Computed values

Within PBE+U, NaLiFe2F7 (Imma, orthorhombic) is found to have a volume of the conventional unit cell (Z = 4) of 570.2 Å³.

SiGe (P-6m2, hexagonal) was studied in GGA-PBEsol, where its unit cell volume equals 84.93 Å³ and its number of formula units Z equals 2.

Within SevenNet-l3i5 (machine-learned potential), Ti2SnO6 (C222, orthorhombic) is found to have a unit cell volume of 388.3 Å³ and a number of formula units Z of 2.

Ba3SrMg2Si4O14 (Cm, monoclinic) was studied in GGA-PBEsol, where its unit cell volume (48 atoms) equals 707.1 Å³ and its volume per atom equals 14.73 Å³.